Calculated properties

Q: What does rVV10 give for an ultrathin sheet of CrSeBr in P3m1 (2 layers)?
A: The cleavage energy is 0.37 J/m2.